DFT results

According to PBE, Al3In (space group I4/mmm) (remark: doubtful: it includes the strain energy of another functional's geometry) has an alloy formation energy referenced to the I4/mmm phases of indium and aluminum of 162.0 meV atom⁻¹.